When LaAg5F8 [I-4m2] is calculated with r²SCAN, the distance to the next valence band is 0.13 eV.
We ran strained cells' levels (r²SCAN, without spin-orbit coupling) on SrSnS<sub>3</sub> [Pnma, orthorhombic] and found that its holes' deformation potential is 1.1 eV.
We ran r²SCAN with HSE06 band edges on the P<sub>Si</sub> defect in thortveitite-type indium disilicate (in the growth that favours it most) and found that its formation energy with Fermi level at valence band top (charge +1) is -3.42 eV and its formation energy with Fermi level at valence band top (charge 0) is 1.23 eV.
We ran r²SCAN+rVV10 on SnO<sub>2</sub>(100) [P4<sub>2</sub>/mnm] on Cs<sub>2</sub>P<sub>3</sub>(001) [Fmmm] and found that its work of separation is 0.57 J/m², its shortest distance across is 2.90 Å and its interface dipole is 4.58 eV.